DFT results

| formula | symmetry | theory | result |
|---|---|---|---|
| Sc<sub>4</sub>GeAsTe<sub>2</sub> | P2/m, monoclinic | r²SCAN | energy above the hull (EAH) 14 meV per atom; cohesive energy per atom 4.79 eV atom⁻¹; DOS(E<sub>F</sub>) 0.33 per eV per atom; bare linear specific-heat coefficient γ<sub>b</sub> 6.16 mJ/(mol K²); ρ 5.23 g/cc; formation energy E<sub>f</sub> calculated with spin–orbit coupling (SOC) -1.357 eV atom⁻¹ |
| Pd<sub>6</sub>FeNb | P4/mmm, tetragonal | r²SCAN | energy above the hull (EAH) 0.0 meV per atom; cohesive energy per atom 4.77 eV atom⁻¹; DOS(E<sub>F</sub>) 0.32 per eV per atom; bare linear specific-heat coefficient γ<sub>b</sub> 6.08 mJ/(mol K²); ρ 11 g/cc |